Computed values

When CuMnP2S6 (space group C2) is calculated with r2SCAN+rVV10, the layer thickness between outermost atomic planes is 3.39 Å, the bulk interlayer spacing is 6.45 Å and the minimum interlayer atom–atom distance is 3.67 Å. We ran DFT (r2SCAN) on SrMoO3(HAsO4)·H2O (space group No. 15) and found that its elastic stiffness constant C11 is 63.4 GPa, its elastic stiffness constant C12 is 18.2 GPa, its elastic stiffness constant C13 is 23.3 GPa, its elastic stiffness constant C22 is 93.1 GPa, its elastic stiffness constant C23 is 43.7 GPa and its elastic stiffness constant C33 is 71.3 GPa. We ran r2SCAN+U on Ba3CoSb2O9 (space group P-3m1) (at 600 K) and found that its wavenumber below which vibrational modes carry 50% of the heat current is 59 cm^-1 and its wavenumber below which vibrational modes carry 90% of the heat current is 249 cm^-1. When Ga2SiSe (space group No. 122) is calculated with DFT (r2SCAN), the √⟨u²⟩ per Cartesian component for Ga at 0 K is 0.046 Å, the √⟨u²⟩ per Cartesian component for Si at 0 K is 0.050 Å and the √⟨u²⟩ per Cartesian component for Se at 0 K is 0.042 Å. We ran DFT-LDA on MnAl2Pd9 (space group P-3m1) and found that its magnetization M is 0.33 μB per atom. When KSbO3-type La3Ir3O11 is calculated with DFT (r2SCAN), the unscreened plasma energy of the conduction electrons is 0.61 eV, the energy of the lowest-lying plasmon is 12.06 eV, the solar energy absorption of an opaque layer is 78 %, the visible light transmission (VLT) through a 10 nm film is 84 % and the average interband dielectric loss factor ε″ over the 800–2500 nm band is 8.0. We ran DFT (r2SCAN) on Ti3TaN4 (space group No. 221) and found that its real part of the dielectric function at 633 nm is -14 and its imaginary part of the relative permittivity at 633 nm is 2.6. We ran HSE06 + spin-orbit coupling on the Ge/Ga0.375In0.625P interface on a (110) Ge substrate and found that its E_v(first layer) - E_v(second layer) is 0.918 eV, its calculated band gap of the first layer is 0.716 eV and its calculated band gap of the second layer is 1.761 eV. When BaAg2ZrS4 (space group I222) is calculated with r2SCAN and r2SCAN+rVV10 (remark: signs depend on the cell's orientation), the bare electronic contribution to r52 is 2.16 pm/V, the bare electronic contribution to r63 is 2.07 pm/V and the bare electronic contribution to r41 is 2.21 pm/V. We ran r2SCAN+rVV10 on Fm-3m Au(100) on R-3m NaN3(01-12) (remark: this method failed a lab check: work of separation) and found that its work of interfacial separation is 0.47 J/m2. When YSc2CBi (space group P4/mmm) is calculated with DFT (r2SCAN), the real part of the dielectric function at 633 nm is 1.6 and the imaginary part of the relative permittivity at 633 nm is 8.8. When bismuth on the copper site in BiCuW2O8 (space group No. 2) is calculated with hybrid DFT (HSE06) (remark: further charges may be stable), the E(2+/1+) - E_VBM is 1.46 eV and the E_CBM - E(2+/1+) is 0.89 eV. When GaAl2Sb3 (space group No. 156) (pressure: 4 GPa) is calculated with DFT (PBEsol), the volume is 27.3 Å³ per atom. We ran PBEsol+DMFT on MgTa3Fe8 (space group R3m) and found that its largest screened d-shell local moment in the paramagnetic phase is 0.920 μ_B, its largest instantaneous d-shell magnetic moment is 2.008 μ_B and its m*/m_band is 2.179. When C14H32Gd2O28 (space group No. 2) is calculated with r2SCAN+rVV10, the elastic stiffness constant C24 is 0.5 GPa, the elastic stiffness constant C25 is -1.6 GPa, the elastic stiffness constant C26 is -7.0 GPa, the elastic stiffness constant C34 is -1.1 GPa, the elastic stiffness constant C35 is 1.9 GPa and the elastic stiffness constant C36 is -0.6 GPa. When Fe2NbTe3 (space group No. 11) is calculated with r2SCAN+rVV10, the Drude plasma energy ħΩ_p is 1.59 eV, the root-mean-square Fermi velocity is 3.34 ×10⁵ m/s, the electrical resistivity times electron MFP is 71.3 ×10⁻¹⁶ Ω m², the minimum plasma frequency is 0.61 eV, the maximum plasma frequency is 2.49 eV and the ρ × λ (best axis) is 31.2 ×10⁻¹⁶ Ω m². When amorphous Ge–Te–Se (33 at.% Ge, 14 at.% Te and 53 at.% Se) is calculated with r2SCAN+rVV10 (remark: a learned potential made the glass; its conductivities tend to be high), the κ_min (Cahill-Pohl, 300 K) is 0.26 W m⁻¹ K⁻¹, the Cahill–Pohl κ_min(T → ∞) is 0.27 W m⁻¹ K⁻¹, the longitudinal sound velocity is 2.26 km s⁻¹ and the transverse speed of sound is 1.24 km s⁻¹. When ceria (CeO2) (space group Fm-3m) (temperature: 300) is calculated with Boltzmann equation in the hybrid HSE06, the orientationally averaged κ_ph at T = 300 K from the BTE with HSE06 force constants is 13.36 W m⁻¹ K⁻¹, the HSE06-BTE phonon thermal conductivity at 300 K, minimised over all directions is 13.36 W m⁻¹ K⁻¹, the lattice thermal conductivity anisotropy ratio κ_max/κ_min at 300 K (BTE, HSE06) is 1.00, the average phonon broadening relative to mode frequency at 300 K from the BTE with the HSE06 hybrid functional is 2.40 % and the wave-like tunneling fraction of κ_L at 300 K from the Boltzmann transport equation with HSE06 is 4.19 %. Experimentally, CeO2 (Fm-3m) has a thermal conductivity of 12 W/(m K) (ceramic, 300 K). We ran r2SCAN+rVV10 on Ga4Bi3As (space group R3m) and found that its mean net atomic charge of Ga from Bader analysis is 0.38 e, its mean net atomic charge of Bi from Bader analysis is -0.28 e and its mean net atomic charge of As from Bader analysis is -0.69 e. We ran DFT (r2SCAN) on MgPt3 (space group No. 139) and found that its mean net atomic charge of Mg from Bader analysis is 1.66 e and its mean net atomic charge of Pt from Bader analysis is -0.55 e. We ran DFT (r2SCAN) on WNi2Ga (space group No. 123) and found that its E_form is -0.14 eV/atom. When the neutral titanium vacancy in TiOCl (space group No. 59) (Ti-rich) is calculated with r2SCAN+U+rVV10, the E_form is 4.23 eV. We ran DFT (r2SCAN) on LaRhO3 (space group No. 63) and found that its a-axis electron effective mass is 0.89 m_0, its electron effective mass along the b axis is 2.4 m_0 and its effective mass of electrons along the crystallographic c axis is 6.4 m_0. We ran r2SCAN+rVV10 on C24H26CuO4 (space group P-1) and found that its hole eff. mass (17° from bc-plane normal) is 34 m_0.